1. monoclinic KIn5Br6 (C2/m, #12): r2SCAN+rVV10 average electron effective mass 0.38 m_e
2. AmO2F2 (R-3m): r2SCAN+rVV10 average electron effective mass 11.00 m_e
3. monoclinic Rb2YP2S7 (C2, #5): r2SCAN+rVV10 average electron effective mass 1.10 m_e
4. monoclinic BEL (C2/c, #15): r2SCAN average electron effective mass 2.30 m_e
5. C17H13N3OS (P21/m): r2SCAN+rVV10 average electron effective mass 7.80 m_e
6. monoclinic C14H10N2O9Zn (C2/c, #15): r2SCAN+rVV10 average electron effective mass 4.40 m_e
7. monoclinic LuScTa2O8 (P2, #3): LDA average electron effective mass 1.49 m_e
8. trigonal Cm2O2(CN2) (P-3m1, #164): r2SCAN average electron effective mass 1.70 m_e
9. orthorhombic KLiSe (Pnma, #62): PBEsol average electron effective mass 0.26 m_e
10. orthorhombic YCuTe2 (Pnma, #62): r2SCAN+rVV10 average electron effective mass 0.57 m_e
11. ulexite (NaCaB5O6(OH)6·5H2O): r2SCAN+rVV10 average electron effective mass 0.62 m_e
12. rhombohedral Gd3InO6 (R-3, #148): r2SCAN average electron effective mass 0.51 m_e
13. HAlSO5 (C2/c): r2SCAN average electron effective mass 0.49 m_e
14. orthorhombic CsKPdBr4 (Pmmm, #47): r2SCAN+rVV10 average electron effective mass 0.98 m_e
15. monoclinic SrLaAgTe3 (C2/m, #12): r2SCAN+rVV10 average electron effective mass 0.40 m_e
16. monoclinic TlCuBr5 (C2/c, #15): r2SCAN+rVV10 average electron effective mass 0.47 m_e